Simulation summary

When LaAgO (No. 129) is calculated with DFT (r2SCAN), the unit-cell volume is 128.0 Å³ and the number of atoms in the cell is 6. We ran revTPSS on catangasite (CTGS) and found that its unit-cell volume is 285.9 Å³, its number of atoms in the cell is 23 and its volume per atom is 12.43 Å³.